{"compound": "ScRhCu2", "space_group": "I4/mmm, no. 139", "method": "r2SCAN", "DOS within ~0.2 eV of EF [states/eV per atom]": 0.290, "average electron speed at the Fermi level [10⁵ m/s]": 4.867, "isotropically averaged Drude plasma energy [eV]": 3.981, "unscreened plasma energy in the basal plane [eV]": 3.679, "free-carrier plasma energy in the c direction [eV]": 4.526, "direction-averaged ρλ [10⁻¹⁶ Ω m²]": 19.01}
{"compound": "MnAu6Ag2", "space_group": "C2/m, no. 12", "system": "biaxially strained by +2.4% in the (100) plane, cell otherwise fixed", "method": "LDA", "DOS within ~0.2 eV of EF [states/eV per atom]": 0.323, "spin polarization P close to the Fermi level [%]": -6.29, "largest local magnetic moment (spin contribution) [μB]": 4.192}
{"compound": "NbHfC", "space_group": "P3m1, no. 156", "method": "r2SCAN", "DOS within ~0.2 eV of EF [states/eV per atom]": 0.925, "average electron speed at the Fermi level [10⁵ m/s]": 2.995, "isotropically averaged Drude plasma energy [eV]": 4.419, "unscreened plasma energy in the basal plane [eV]": 4.477, "free-carrier plasma energy in the c direction [eV]": 4.301, "direction-averaged ρλ [10⁻¹⁶ Ω m²]": 8.821}
{"compound": "Ti2GaB6", "space_group": "R-3m, no. 166", "method": "PBEsol", "DOS within ~0.2 eV of EF [states/eV per atom]": 0.196, "VRH shear modulus G [GPa]": 173.1, "VRH Young's modulus [GPa]": 414.9, "stiffness matrix element C11 [GPa]": 537.3, "stiffness matrix element C12 [GPa]": 151.6, "stiffness matrix element C13 [GPa]": 85.40}